Ti-Nb-In compound TiNbIn (space group I4mm, no. 107) / mBEEF / density of states N(E) averaged over approximately E_F ± 0.2 eV 1.099 states/eV per atom / mean Fermi velocity ⟨v_F⟩ 2.519 10⁵ m/s
epsilon-Bi2O3 (space group Pccn), electrons / r2SCAN with spin–orbit coupling / Seebeck coefficient at 300 K and a carrier concentration of 1e+18 cm⁻³ -460 μV K⁻¹ / Seebeck coefficient at 300 K and a carrier concentration of 1e+19 cm⁻³ -266 μV K⁻¹ / Seebeck coefficient at 300 K and a carrier concentration of 1e+20 cm⁻³ -104 μV K⁻¹
Ag-Ni compound Ag7Ni3 (space group C2/m, no. 12) / DFT (r2SCAN) / E_f 0.2 eV atom⁻¹
Cu2ZnGeTeSe3 (space group P1) / SevenNet-l3i5 (machine-learned potential) / E_f -0.3 eV atom⁻¹
CsRb2MgCl5 (space group Immm) / DFT (r2SCAN) / effective mass of electrons 0.45 m_e
B2CS (space group I-42d, no. 122), holes / r2SCAN with spin–orbit coupling / Seebeck coefficient at 300 K and a carrier concentration of 1e+18 cm⁻³ 470 μV K⁻¹ / Seebeck coefficient at 300 K and a carrier concentration of 1e+19 cm⁻³ 277 μV K⁻¹ / Seebeck coefficient at 300 K and a carrier concentration of 1e+20 cm⁻³ 110 μV K⁻¹ / Seebeck coefficient at 300 K and a carrier concentration of 1e+21 cm⁻³ 37 μV K⁻¹
Li-Au-Ga compound Li3AuGa2 (space group I41/amd, no. 141) / DFT (r2SCAN) / nearest-neighbour Au–Ga distance 2.67 Å / nearest-neighbour Li–Au distance 2.67 Å / nearest-neighbour Li–Ga distance 2.67 Å
CaPtCuSi2 (calcium platinum copper silicide) (space group I-4m2, no. 119) / DFT (r2SCAN) (remark: without LO-TO splitting) / highest phonon wavenumber at q = 0 (without LO–TO splitting) 401 1/cm
Sc2MoSi2 (scandium molybdenum silicide) (space group P4/mbm, no. 127) / DFT (PBEsol) / C33 170.3 GPa / C44 105.4 GPa / Hill-averaged Poisson ratio 0.220 / v_L (polycrystal) 7.333 km s⁻¹ / transverse sound velocity v_t of the polycrystalline aggregate 4.395 km s⁻¹ / Debye temperature from elastic constants 566.1 K
C13H12BrCl2NO5 (space group P-1) / r2SCAN with spin–orbit coupling / SOC-induced valence-band spin splitting 0.00 meV / spin-splitting parameter α of the valence band 0.00 eV Å / conduction band spin-splitting energy 0.00 meV / spin-splitting coefficient α for conduction electrons 0.00 eV Å
ilmenite-type NiMnO3 / r2SCAN+U / highest magnetic moment on any atom 2.57 μB / spontaneous magnetization 0.25 T / energy of the lowest non-ferromagnetic order relative to the ferromagnetic state -62.1 meV per magnetic atom; vs lab value: ordered moment = 2.2 μB (for Mn, neutron diffraction), saturation magnetisation = 0.126 T (ilmenite, 298 K)
Sr2Eu2Bi2O (strontium europium bismuth oxide) (space group I4/mmm, no. 139) / r2SCAN+rVV10 / Eu magnetic moment 6.67 μB / Bi magnetic moment -0.06 μB / O magnetic moment -0.08 μB
ordered In0.5Ga0.5Se0.75Te0.25 (space group P1, no. 1) / HSE06+D3(BJ) / theoretical widest gap in the density of states around E_F 1.241 eV / theoretical HOMO-LUMO gap 1.241 eV
Mg-Cu-Ga compound MgCu5Ga7 (space group Imm2, no. 44) / DFT (r2SCAN) / shear modulus G 41.3 GPa / E-modulus 109 GPa / Poisson coefficient 0.32 / ρ 7.29 g/cm^3 / bulk modulus 101 GPa / universal elastic anisotropy (A_U) 0.02
In2W2O5 (indium tungsten oxide) (space group P21/c, no. 14) / DFT (r2SCAN) / E_f -1.7 eV atom⁻¹
CuS–AlN (0001) interface / r2SCAN with HSE06 band edges (remark: this method failed its lab check) / electron injection barrier 2.36 eV / hole injection barrier 3.25 eV